According to PBEsol, a (100)-oriented Pu2Rh2In surface (P4/mbm) (7.4 Å thick film) has a net moment of 2.0 μB per atom.
According to PBEsol, NiSi2 (nickel disilicide) (Fm-3m) has a net moment of 0.0 μB per atom.